First-principles data

- HfNb₂Co₉ in R3̄m, #166: r2SCAN log moment slope with log volume 1.13, hydrostatic bulk modulus 179 GPa